First-principles data

BaSrVWO6 (R-3), transition: Néel by HSE06 fit to orders → paramagnetic Curie temperature θ_p by energy-mapping analysis with HSE06 -890 K